## InGa2AlO6 (space group R-3), +1.5% biaxial strain in the (0001) plane, other dimensions held
r²SCAN results
theoretical band gap: 3.0 eV

## ZrSrP₂O₈ (space group P3̄m1, No. 164)
HSE06 results
theoretical band gap: 5.5 eV

## GaHo₃Te₂ (space group Immm, No. 71)
HSE06 results
remark: 4f levels left out
theoretical band gap: 0.0 eV

## MnMg₃O₄ (space group Cmmm, No. 65)
N12-SX results
theoretical band gap: 3.7 eV

## Cd2HgMgTe4 (space group Cm)
HSE06 results
theoretical band gap: 1.3 eV

## CuCo₄Se₈ (space group F4̄3m, No. 216), (111)-plane biaxial strain: +1%, cell clamped out of plane
LDA results
theoretical band gap: 0.0 eV

## YbPb3 (space group Pm-3m)
HISS+SOC results
theoretical band gap: 0.0 eV
measured: band gap = 0 eV (L1_2, a metal, no gap)

## Cu₂BaAs₄ (space group Fddd, No. 70)
r²SCAN results
theoretical band gap: 0.0 eV